Calculated properties

- Zn₂AsP (P2₁2₁2₁, No. 19): r²SCAN+rVV10 cell volume V (16 atoms) 288.8 Å³
- AlSc2In (Pmmm): DFT (r2SCAN) cell volume V 83.08 Å³, number of formula units Z 1
- Na₄ZrCO₆ (C2, No. 5): DFT-PBE cell volume V 353.7 Å³, number of atoms in the cell 24
- Cd₅Zn₂S₇ (R3m, No. 160): Stillinger-Weber (force field) cell volume V (hexagonal axes, 42 atoms) 976.1 Å³
- Pt₅PdTe₄S₈ (P1, No. 1): rev-vdW-DF2 cell volume V (18 atoms) 381.2 Å³, volume per atom 21.18 Å³
- Cu₂ZnSiTeSe₃ (Cm, No. 8): HSE06+D3 cell volume V 347.0 Å³, number of formula units Z 2
- Mg₁₆Cr₇N₂₄S (Pm, No. 6): DFT (r2SCAN) cell volume V (Z = 1) 558.2 Å³
- SnS₃ (P2₁/m, No. 11): r²SCAN+rVV10 cell volume V 195.2 Å³, number of formula units Z 2, volume per atom 24.40 Å³